Calculated properties

DFT (r2SCAN) run on KRaSiO3(OH) [P2_1, No. 4] finished: hydrogen electric field gradient (Vzz) = 2.69 ×10²¹ V/m², EFG asymmetry (H) = 0.08, absolute value of the nuclear quadrupole coupling constant of hydrogen = 0.186 MHz, highest nuclear quadrupole resonance frequency of hydrogen = 0.143 MHz, silicon electric field gradient (Vzz) = 3.86 ×10²¹ V/m², EFG asymmetry (Si) = 0.37
DFT (r2SCAN) run on HfCo3B2 [P6/mmm, No. 191] finished: hafnium electric field gradient (Vzz) = 4.60 ×10²¹ V/m², EFG asymmetry (Hf) = 0.00, absolute value of the nuclear quadrupole coupling constant of hafnium = 375 MHz, highest nuclear quadrupole resonance frequency of hafnium = 80.3 MHz, cobalt electric field gradient (Vzz) = 2.87 ×10²¹ V/m², EFG asymmetry (Co) = 0.51